monoclinic CuAgSiSSe<sub>2</sub> (P2<sub>1</sub>) by GGA-PBEsol => unit cell volume (12 atoms) 249.3 Å³
triclinic NbTe<sub>4</sub>I (P-1) by r2SCAN+D4 => unit cell volume 399.7 Å³, number of atoms in the cell 12, volume per atom 33.31 Å³
Mg7Tl (P-6m2) by HSE => unit cell volume (8 atoms) 182.9 Å³
Al2PAs (Pmm2) by GFN1-xTB (tight binding) => unit cell volume 257.8 Å³, number of formula units Z 3
rhombohedral Mg<sub>2</sub>Sc<sub>2</sub>Pt<sub>3</sub> (R-3m) by GGA-PBEsol => unit cell volume (hexagonal axes, Z = 3) 382.8 Å³
Co4Ni15Ge (P4/mmm) by r²SCAN => unit cell volume 214.8 Å³, number of atoms in the cell 20
orthorhombic BeSi<sub>3</sub>O<sub>7</sub> (Aem2) by HSE => unit cell volume 540.3 Å³, number of atoms in the cell 44
orthorhombic AuS<sub>2</sub>I (C222<sub>1</sub>) by BEEF-vdW => unit cell volume 530.2 Å³, number of atoms in the cell 16